{"compound": "Bi2 Nb5 W1", "space_group": "P4mm, No. 99", "method": "r2SCAN", "conventional cell volume (8 atoms) [Å³]": 169.7}
{"compound": "C6 Ta4 Ti1 W1", "space_group": "C2/m, No. 12", "method": "PBE", "unit cell volume (24 atoms) [Å³]": 262.4}
{"compound": "MgInGa4S8", "space_group": "F-43m", "method": "MS-PBEl", "cell volume V (56 atoms) [Å³]": 1144}
{"compound": "CdGa4As4S", "space_group": "R3m", "method": "PBEsol", "cell volume V (hexagonal axes, Z = 3) [Å³]": 691.6}
{"compound": "Bi3 Ca7 O2", "space_group": "I4/mmm, No. 139", "method": "r2SCAN+rVV10", "conventional cell volume (Z = 2) [Å³]": 594.0}
{"compound": "Na2YAuCl6", "space_group": "Fm-3m", "method": "PET-MAD-S 1.6 (machine-learned potential)", "cell volume (Z = 4) [Å³]": 1191, "volume per atom [Å³]": 29.78}
{"compound": "TiPt2S2Se4", "space_group": "Cm", "method": "HSE06+D3", "cell volume V (Z = 2) [Å³]": 375.1}
{"compound": "CdH2O2", "space_group": "P-3m1", "method": "r2SCAN+D3(BJ)", "conventional cell volume (5 atoms) [Å³]": 48.75}
{"compound": "I6 Na1 Sn2 Tl1", "space_group": "R3, No. 146", "method": "r2SCAN+rVV10", "unit cell volume (hexagonal axes) [Å³]": 1246, "number of atoms in the cell": 30}
{"compound": "AlO", "space_group": "Immm", "method": "r2SCAN", "unit cell volume (Z = 4) [Å³]": 100.0, "volume per atom [Å³]": 12.50}
{"compound": "GaB3N2P2", "space_group": "P-6m2", "method": "rev-vdW-DF2", "unit cell volume (Z = 1) [Å³]": 110.5}
{"compound": "ordered HgSe0.125Te0.875", "space_group": "P3m1, No. 156", "method": "HSE06", "unit cell volume (16 atoms) [Å³]": 554.6, "volume per atom [Å³]": 34.66}
{"compound": "Pb2Sn3HgTe6", "space_group": "C2/m", "method": "PBEsol", "unit cell volume [Å³]": 748.0, "number of formula units Z": 2}
{"compound": "ordered YBr2I0.5Cl0.5", "space_group": "Cm, No. 8", "method": "r2SCAN+rVV10", "volume of the unit cell (16 atoms) [Å³]": 564.4}
{"compound": "Be1 Se1", "space_group": "P42/mnm, No. 136", "method": "revTPSS", "unit cell volume [Å³]": 144.6, "number of atoms in the cell": 8}
{"compound": "Cl4 Cs2 O2 Pu1", "space_group": "C2/m, No. 12", "method": "PBEsol", "cell volume V [Å³]": 509.7, "number of formula units Z": 2}
{"compound": "Ge1 In1 S3", "space_group": "R-3, No. 148", "method": "r2SCAN+rVV10", "volume of the unit cell (hexagonal axes, Z = 6) [Å³]": 668.4}
{"compound": "As2 Se4 Sn1", "space_group": "I-4m2, No. 119", "method": "PET-OMat-S (machine-learned potential)", "unit cell volume [Å³]": 350.0, "number of formula units Z": 2}
{"compound": "Ga2AlAs2P", "space_group": "P3m1", "method": "r2SCAN", "volume of the unit cell (Z = 2) [Å³]": 263.4}
{"compound": "Br1 Cl1 H4 O2 Sr1", "space_group": "Cm, No. 8", "method": "r2SCAN", "volume of the conventional unit cell [Å³]": 325.7, "number of formula units Z": 2}
{"compound": "Zr7N8", "space_group": "Cmcm", "method": "r2SCAN", "volume of the conventional unit cell [Å³]": 763.8, "number of atoms in the cell": 60}
{"compound": "Ba2 S3", "space_group": "I41md, No. 109", "method": "r2SCAN", "cell volume [Å³]": 582.2, "number of atoms in the cell": 20, "volume per atom [Å³]": 29.11}
{"compound": "HfP2Se6", "space_group": "R3", "method": "r2SCAN+rVV10", "unit cell volume (hexagonal axes, Z = 3) [Å³]": 724.7}
{"compound": "ordered Cd0.125Zn0.875", "space_group": "P-6m2, No. 187", "method": "r2SCAN", "unit cell volume [Å³]": 126.8, "number of atoms in the cell": 8}
{"compound": "Hg1 Se1 Sn4 Te4", "space_group": "I4mm, No. 107", "method": "SevenNet-l3i5 (machine-learned potential)", "cell volume V (20 atoms) [Å³]": 629.9}
{"compound": "C1 Hf1 Si1 Ta1", "space_group": "R3m, No. 160", "method": "PBEsol", "conventional cell volume (hexagonal axes) [Å³]": 173.3, "number of atoms in the cell": 12}
{"compound": "Ag1 Nb1", "space_group": "P4/mmm, No. 123", "method": "r2SCAN", "unit cell volume (Z = 1) [Å³]": 34.60}
{"compound": "Cr1 Si2 Ti2", "space_group": "P4/mbm, No. 127", "method": "PBEsol", "cell volume [Å³]": 137.8, "number of atoms in the cell": 10}
{"compound": "CaZnGa3", "space_group": "I-4m2", "method": "r2SCAN+rVV10", "volume of the conventional unit cell (10 atoms) [Å³]": 187.8}
{"compound": "Hf3TlN", "space_group": "Pm-3m", "method": "r2SCAN", "unit cell volume (Z = 1) [Å³]": 88.60, "volume per atom [Å³]": 17.72}
{"compound": "Co3 Ru3 Ta1 Ti1", "space_group": "P4mm, No. 99", "method": "TM", "volume of the conventional unit cell (8 atoms) [Å³]": 103.0}
{"compound": "Pb6SSe4Te", "space_group": "P3m1", "method": "N12", "unit-cell volume [Å³]": 351.6, "number of formula units Z": 1, "volume per atom [Å³]": 29.30}